DFT results

[WC] SrBF₅ [Pmn2₁]: unit cell volume (14 atoms) = 163.8 Å³
[r2SCAN+rVV10] ordered Cd₀.₆Zn₀.₄Te [R3m]: volume of the conventional unit cell (hexagonal axes, 30 atoms) = 958.3 Å³